DFT results

At the OFR2 level, Ir3CuAl4 [I4/mmm] (ordered I4/mmm structure with 50% unlike-atom pairs) (remark: doubtful: it includes the strain energy of another functional's geometry) shows a formation energy of -0.78 eV per atom. According to r2SCAN, PbTaSbO6 [P-31c] has an electron density of states mass of 0.56 m_e, an effective density of conduction states at 300 K of 1.1e+19 per cm³, a distance to the next conduction band of 0.27 eV, a hole mass of 0.72 m_e, a hole density of states mass of 0.71 m_e and an effective density of valence states at 300 K of 1.5e+19 per cm³. According to r2SCAN+rVV10, SrSn2As2(0001)/Sr2ZnN2(001) (remark: this method failed a lab check: work of separation) has a work of separation of 0.55 J/m². At the r2SCAN level, Rh2InGa [P4/mmm] shows a bulk modulus of 188 GPa. At the r2SCAN level, the (112) surface of Cu9Au2Ge [P4/mmm] shows a surface energy of 1.32 J/m². At the r2SCAN level, Rh3Zn [Cmmm] shows a states at the Fermi level of 0.84 per eV per atom. According to OFR2, titanium(III) oxyfluoride (TiOF) [P4_12_12] has a density of states within about 0.4 eV of the Fermi level of 0.530 states/eV per atom, a spin polarisation near the Fermi level of 92.34 % and a largest spin moment on one atom of 0.909 μB. According to r2SCAN, Tl4PbPu3O12 [Im-3m] has a volume of 16.4 Å³ per atom. At the r2SCAN level, barium aluminum niobate (Ba2AlNbO6) [Fm-3m] (temperature: 600 K) shows a frequency below which heat is carried (50%) of 78 cm-1 and a frequency below which heat is carried (90%) of 315 cm-1. According to PBEsol, MgCuO2 [Cmme] has a density of states within about 0.4 eV of the Fermi level of 0.281 states/eV per atom. According to r2SCAN+rVV10, Zn2(BO3)(OH)·H2O [P1] has a mean Bader charge (Zn) of 1.36 e, a mean Bader charge (H) of 0.62 e, a mean Bader charge (B) of 2.42 e and a mean Bader charge (O) of -1.40 e. According to r2SCAN, CoNiGa2 [P4/mmm] has a magnetic moment of 0.22 μB per atom.